Mo2VTe4Se2 (P3m1, No. 156) was studied in r2SCAN+rVV10, where its cell volume per atom equals 24.7 Å³/atom.

Ni19Ge12 (C2, No. 5) (at 300 K) was studied in DFT (r2SCAN), where its phonon frequency at which cumulative κ_lat reaches 50% of the total equals 49 cm⁻¹ and its phonon frequency at which cumulative κ_lat reaches 90% of the total equals 163 cm⁻¹.

Within DFT (r2SCAN), copper deposited on germanium(100) is found to have a γ_int of 1.17 J/m².

Al3PdSr2 (R-3m, No. 166) was studied in DFT (r2SCAN), where its reflectivity for light of wavelength 450 nm equals 54 %, its reflectivity for light of wavelength 550 nm equals 64 %, its reflectivity for light of wavelength 633 nm equals 66 % and its reflectivity for light of wavelength 650 nm equals 67 %.